Compound & Space group & Method & Result \\
\hline
TiPd$_{2}$Zn & No. 225 & r2SCAN & occupation n_3d per Ti atom 2.8; Ti 3d-band center vs. E$_{F}$ (occupied states) -2.37 eV; occupation n_4d per Pd atom 9.3; Pd 4d-band center vs. E$_{F}$ (occupied states) -3.74 eV; occupation n_3d per Zn atom 10; Zn 3d-band center vs. E$_{F}$ (occupied states) -7.37 eV \\
EuBi$_{2}$S$_{4}$ & No. 62 & r2SCAN & shear modulus μ 28.3 GPa; E-modulus 73.0 GPa; Poisson ratio (ν) 0.29; mass per unit volume 6.69 g/cm^3; K 57.6 GPa; universal anisotropic index 0.12 \\
BeCu on Ge(111) & - & r2SCAN & interfacial energy 1.17 J m⁻² \\
Y2PdPt3Si4 & P-4m2 & r2SCAN & cell volume per atom 17.1 Å3/atom \\